First-principles data

compound & symmetry & theory & remark & total spin moment [μB per formula unit] \\
\hline
CaCuF6 & P-1 & r²SCAN & - & 0.00 \\
Os6PtB7 & P-6m2 & r²SCAN & - & 0.00 \\
barium manganese oxide Ba$_{5}$Mn$_{2}$O$_{9}$ & Imm2 & r2SCAN+U & - & 0.00 \\
strontium europium iridium germanide SrEuIr$_{4}$Ge$_{4}$ & Cmmm & r²SCAN & another spin order may be lower & 6.94 \\
manganese rhodium oxide MnRh$_{3}$O$_{8}$ & R$\bar{3}$m & rev-vdW-DF2 & another spin order may be lower & 1.97 \\
CrSi$_{2}$ (chromium disilicide) & I4/mmm & r²SCAN & - & 0.00 \\
Ho2RuZn3 & R-3m & r²SCAN & 4f moments left out & 0.00 \\
KTi2ICl4 & C2/m & r2SCAN+U & - & 0.00 \\
calcium nickel phosphide Ca$_{2}$Ni$_{7}$P$_{4}$ & Pmn2$_{1}$ & r²SCAN & - & 0.00 \\
Ti$_{5}$Pt$_{5}$AlGe$_{2}$Si$_{2}$ & I$\bar{4}$m2 & r²SCAN & the magnetic order is undecided & 0.61 \\
brookite titanium(IV) oxide & - & r2SCANh & - & 0.00 \\
ScS & P63/mmc & r2SCAN+rVV10 & - & 0.00 \\
CaY2Te4 & P-3m1 & r2SCAN+rVV10 & - & 0.00 \\
Mo-Mn-Pt-Al compound MoMnPt$_{4}$Al$_{2}$ & P4mm & r²SCAN & - & 0.00 \\
Er-Li-Au compound ErLi$_{2}$Au$_{3}$ & P4/mmm & PBEsol+SOC & not the ground state & 2.29 \\
uranium cobalt silicide U$_{2}$Co$_{3}$Si & P6$_{3}$/mmc & optPBE-vdW & other calculations of this phase find no net moment & 0.55 \\
scandium vanadium iron oxide ScV$_{3}$FeO$_{8}$ & Cmc2$_{1}$ & r²SCAN & another spin order may be lower & 2.40 \\
thallium manganese oxide TlMnO$_{3}$ & P6$_{3}$cm & PBE+U & another spin order may be lower & 3.99 \\
FeCo2Si & Fm-3m & HISS & - & 6.0 \\
RhNi2Ag3 & P4/mmm & GGA-PBEsol & another spin order may be lower & 1.26 \\
thallium calcium fluoride TlCaF$_{3}$ & R$\bar{3}$ & HSE & - & 0.00 \\
Ti2O3 & C2/c & r2SCAN+U & - & 0.00 \\
CoSnO$_{3}$ (cobalt metastannate) & R3c & r²SCAN & - & 0.00 \\
RbLi2AlF6 & R-3 & r²SCAN & - & 0.00 \\